r2SCAN with HSE06 band edges predicts that V3Si on c-BN(110) (remark: this method failed its lab check) has an electron barrier of 3.13 eV and a hole barrier of 2.66 eV. r2SCAN+rVV10 with HSE06 band edges gives an orthorhombic MoGe2(001)/tetragonal AlInP2(100) [zincblende (110)] Schottky contact (remark: this method failed a lab check: a barrier's change between two metals on one substrate) an electron barrier of 1.13 eV and a hole barrier of 1.05 eV. r2SCAN with HSE06 band edges predicts that NiSb on top of GaP(100) (remark: this method failed a lab check: a barrier's change between two contacts on one III–V crystal; this method failed a lab check: a barrier's change between two nitrides or other such compounds on Si or Ge) has an electron barrier of 1.32 eV and a hole barrier of 0.92 eV. r2SCAN with HSE06 band edges gives Al on top of c-BN(110) (remark: this method failed its lab check) an electron barrier of 2.93 eV and a hole barrier of 2.85 eV. r2SCAN with hybrid band edges predicts that amorphous In2Ti2O7 on GaN (remark: a learned potential made the glass; this method failed a lab check: barrier for electrons) has an electron barrier of 0.222 eV. r2SCAN+rVV10 with HSE06 band edges gives Fm-3m ScAs(100) on F-43m BeSe(100) (remark: this method failed a lab check: a barrier's change between two metals on one substrate) an electron barrier of 2.39 eV and a hole barrier of 0.95 eV. r2SCAN+rVV10 with HSE06 band edges predicts that a hexagonal Ta2GaC(0001)/tetragonal MgF2(101) Schottky contact (remark: this method failed a lab check: a barrier's change between two metals on one substrate) has an electron barrier of 3.09 eV and a hole barrier of 6.54 eV. r2SCAN+rVV10 with HSE06 band edges predicts that R-3m Bi4Se3(0001) on P4/nmm SmSF(001) (remark: this method failed a lab check: a barrier's change between two metals on one substrate; 4f levels left out) has an electron barrier of 0.08 eV and a hole barrier of 1.96 eV. r2SCAN+rVV10 with HSE06 band edges predicts that Cu(111)/TeO2(100) has an electron barrier of 1.61 eV. r2SCAN with HSE06 band edges gives Hf2Au on top of O-terminated diamond(111) (remark: this method failed its lab check) an electron barrier of 3.20 eV and a hole barrier of 2.10 eV. r2SCAN with HSE06 band edges gives GdSi2 on top of Si(100), with interfacial As (remark: this method failed its lab check; 4f levels left out) an electron barrier of 0.41 eV and a hole barrier of 0.71 eV. r2SCAN+rVV10 with HSE06 band edges gives a tetragonal Ta2Se(001)/hexagonal AlN(10-10) Schottky contact (remark: this method failed a lab check: a barrier's change between two metals on one substrate) an electron barrier of 3.23 eV and a hole barrier of 2.41 eV.